DFT results

Task: estimate the HSE06+D3(BJ) result for SnTaVS₆ (Cm) (remark: another spin order may be lower).
Answer: total spin moment 2.00 μB/formula unit

Q: What does DFT (r2SCAN) give for CaIr3B2 (P6/mmm)?
A: The total spin moment per formula unit is 0.00 μB.

Q: What does DFT (r2SCAN) give for TiSn₄O₁₀ (P1̄)?
A: The total spin moment is 0.00 μB/formula unit.

Task: estimate the DFT (r2SCAN) result for potassium tin trichloride (Pnma).
Answer: total spin moment per formula unit 0.00 μB